Calculated properties

Compound  Space group  Case  Functional  Remark  Result
cinnabar (mercuric sulfide)  -  Hg_i defect, under the most favorable growth conditions for the defect  r2SCAN+rVV10 with HSE06 band edges  -  E_form at the VBM (q = +2) -0.61 eV
Hf1 Ir1 Ni1 Pt1  Pmmm  -  r²SCAN  metallic, and in good metals electrons carry most of the heat  K/G 1.92; longitudinal elastic wave velocity (vl) 4.86 km s⁻¹; transverse speed of sound 2.69 km s⁻¹; Debye sound velocity vD 3.00 km s⁻¹; Debye temperature 364 K; minimum lattice thermal conductivity κ_min 0.95 W m-1 K-1
Cs2HgPdCl6  I4/mmm  holes  r2SCAN + spin-orbit coupling  The undoped crystal's own electrons and holes change the coefficient by 10 μV/K or more up to 10¹⁸ per cm³ at 900 K, and the second set's often at heavier doping and lower temperature too. Those values hang on the gap, and on giving electrons and holes the same relaxation time. r2SCAN usually makes a gap too narrow. HSE06 gives these bands a gap of 2.15 eV  maximum PF/τ at 300 K 14 ×10¹⁰ W/(m K² s); maximum PF/τ at 600 K 30 ×10¹⁰ W/(m K² s); maximum PF/τ at 900 K 37 ×10¹⁰ W/(m K² s)
As1 In2 N1  P4/mmm  -  rev-vdW-DF2  -  average DOS within approximately ±0.4 eV of the Fermi level 0.473 states/eV per atom